DFT results

r²SCAN+rVV10 gives a cubic Ge(100)/cubic CaS(100) junction, coincidence cell 2 a work of separation of 0.580 J/m², a shortest distance across of 2.46 Å and an interface dipole of 1.45 eV.
HSE06 hybrid DFT gives a neutral O vacancy in CsNbTeO6 (Ima2) a change of the net moment by a vacancy of 0.00 μB.
r²SCAN+rVV10 with HSE06 band edges gives the hexagonal BeO(10-10)/orthorhombic RuAs2(010) heterointerface a valence offset (film less substrate) of -2.72 eV and a conduction offset (film less substrate) of 5.88 eV.
r²SCAN+rVV10 predicts that SbI2Cl (Imm2) has a distance to the next valence band of 0.53 eV.
r2SCAN meta-GGA gives MnPd9Ag2 (P4/mmm) an elastic constant (C11) of 196 GPa, an elastic constant (C12) of 146 GPa, an elastic constant (C13) of 142 GPa, an elastic constant (C33) of 196 GPa, an elastic constant (C44) of 75.8 GPa and an elastic constant (C66) of 77.6 GPa.
r2SCAN meta-GGA predicts that Pd4BiAs (#15) has a volume of 17.6 Å³/atom.
r2SCAN meta-GGA gives Zr3O2 (R-3c) a mean interband ε2 from 800 to 2500 nm of 31.
r²SCAN+rVV10 gives La3CoBi (Pm-3m) a field gradient Vzz (Co) of 0.00 ×10²¹ V/m² and a field gradient Vzz (Bi) of 0.00 ×10²¹ V/m².
r²SCAN+U+rVV10 gives CuReO4(1 1 1) (#227) a surface ionization energy of 6.41 eV.
r²SCAN+rVV10 predicts that C18H16N2 (#2) has an energy above hull of 180 meV/atom, a cohesive energy of 5.15 eV/atom and a density of 1.38 g/cm³.
HSE12 predicts that LaAuSO2 (#4) has a lowest optical phonon at the zone centre (negative if imaginary) of 52.28 cm⁻¹.
r2SCAN meta-GGA gives CuIr5S8 (#216) a mean Bader charge (Cu) of 0.57 e, a mean Bader charge (Ir) of 0.56 e and a mean Bader charge (S) of -0.42 e.
r²SCAN+rVV10 gives a hexagonal Ta2GaC(0001)/bcc W(110) junction a work of separation of 5.83 J/m², a shortest distance across of 2.64 Å and a contact potential of 0.0658 eV.
r2SCAN meta-GGA gives Y3(BO3)S3 (P-1) a rms displacement at 298 K (Y, a) of 0.075 Å, a rms displacement at 298 K (Y, b) of 0.077 Å, a rms displacement at 298 K (Y, c) of 0.079 Å, a rms displacement at 298 K (B, a) of 0.080 Å, a rms displacement at 298 K (B, b) of 0.076 Å and a rms displacement at 298 K (B, c) of 0.078 Å.
r²SCAN + spin-orbit coupling gives electrons in the conduction band of Ag2HgSnSe3S (#8) (remark: The undoped crystal's own electrons and holes change the coefficient by 10 μV/K or more up to 10¹⁸ per cm³ at 600 K and up to 10¹⁹ at 900 K, and the second set's often at heavier doping and lower temperature too. Those values hang on the gap, and on giving electrons and holes the same relaxation time. r2SCAN usually makes a gap too narrow. HSE06 gives these bands a gap of 0.57 eV) a Seebeck coefficient at 900 K (doping 1e+18 per cm³) of -73 μV/K, a Seebeck coefficient at 900 K (doping 1e+19 per cm³) of -99 μV/K and a Seebeck coefficient at 900 K (doping 1e+20 per cm³) of -81 μV/K.
DD-PBE0 gives Na2MnSnTe4 (#81) a largest spin moment on one atom of 4.231 μB and a median energy of the optical transitions of 3.670 eV.